Calculated properties

r²SCAN predicts that Pd3Tl2S2 (space group R-3m) has a T_c using a Morel–Anderson pseudopotential μ* of 0.10 of 0.55 K and a T_c using a Morel–Anderson pseudopotential μ* of 0.16 of 0.12 K.